DFT results

Calculations on C3H9SBr [P21/m] with DFT (r2SCAN) yield a r2SCAN gap without the coupling of 4.59 eV.
Calculations on Ba$_2$O$_7$P$_2$ [P1, no. 1] with DFT (r2SCAN) yield a r2SCAN gap without the coupling of 6.15 eV.
Calculations on K2Mg2AsP [P4mm] with DFT (r2SCAN) yield a r2SCAN gap without the coupling of 2.10 eV.
With DFT (r2SCAN), we obtain for SnIrS [P21/c] a r2SCAN gap without the coupling of 0.35 eV.
With DFT (r2SCAN), we obtain for CeAg8Se6 [R-3] a r2SCAN gap without the coupling of 0.73 eV.
Calculations on CaCs$_2$O$_6$Te$_2$ [R$\bar{3}$m, no. 166] with DFT (r2SCAN) yield a r2SCAN gap without the coupling of 4.15 eV.
With DFT (r2SCAN), we obtain for Br$_5$GaGe [Cc, no. 9] a r2SCAN gap without the coupling of 2.64 eV.
With DFT (r2SCAN), we obtain for AgNa$_2$PSe$_4$ [I$\bar{4}$, no. 82] a r2SCAN gap without the coupling of 1.29 eV.
With DFT (r2SCAN), we obtain for C$_{14}$H$_{13}$N$_3$O$_2$S [P$\bar{1}$, no. 2] a r2SCAN gap without the coupling of 2.64 eV.
With DFT (r2SCAN), we obtain for AlBa$_2$BiO$_6$ [R$\bar{3}$m, no. 166] a r2SCAN gap without the coupling of 1.37 eV.
Calculations on MgRb$_2$SnTe$_4$ [I$\bar{4}$2m, no. 121] with DFT (r2SCAN) yield a r2SCAN gap without the coupling of 1.36 eV.